## orthorhombic TaNb$_{5}$W$_{6}$ in Immm
r²SCAN results
formation energy relative to the convex hull: 24 meV/atom
cohesion energy: 7.37 eV/atom
Fermi-level density of states: 0.63 per eV per atom
bare Sommerfeld coefficient: 17.9 mJ/(mol K²)
D$_{calc}$: 14.42 g/cm^3
SOC-corrected formation energy: -0.032 eV/atom

## monoclinic Pd$_{6}$Zn$_{3}$In in P2$_{1}$/m
r²SCAN results
formation energy relative to the convex hull: 24 meV/atom
cohesion energy: 3.69 eV/atom
Fermi-level density of states: 0.28 per eV per atom
bare Sommerfeld coefficient: 6.6 mJ/(mol K²)
D$_{calc}$: 10.64 g/cm^3